Task: estimate the r2SCAN+rVV10 with HSE06 band edges result for the tetragonal tin dioxide (110)/cubic beryllium sulfide (110) heterointerface.
Answer: VBO (SnO₂ − BeS) -1.82 eV and CBO (SnO₂ − BeS) -3.05 eV

Q: What does r2SCAN+rVV10 give for KLiIn2I8 (P-3)?
A: The theoretical Eg is 2.79 eV.